Simulation summary

r2SCAN with HSE06 band edges run on monoclinic ordered CuGaSe₀.₅S₁.₅ (C2), magnesium substituting for gallium (MgGa), optimal growth conditions for forming the defect finished: energy of formation for net charge 0 with the electron chemical potential at the VBM = 1.00 eV, energy of formation for net charge -1 with the electron chemical potential at the VBM = 1.06 eV
the study of doping limits (r2SCAN+rVV10, against HSE06's band edges) run on Cu2MoO4 (C2/c) finished: VBM-referenced Fermi energy at the hole-doping limit = 0.43 eV, n-type dopability limit below the conduction-band minimum (CBM) = 0.46 eV
r²SCAN run on tetragonal TmCu₄Al₈ (I4/mmm) (remark: metallic, and in good metals electrons carry most of the heat) finished: ratio of bulk modulus to shear modulus = 1.58, longitudinal elastic wave velocity (vl) = 6.22 km/s, shear-wave speed cs = 3.65 km/s, average elastic wave velocity vm = 4.04 km/s, ΘD = 490 K, lower limit of lattice thermal conductivity = 1.2 W/m-K
Meep, on r2SCAN with the gap of HSE06 run on tetragonal BaLaMgRuO₆ (I-4) finished: WGP extinction ratio at 365 nm = 4.0 dB, TM transmittance of the wire-grid polarizer at 365 nm = 86 %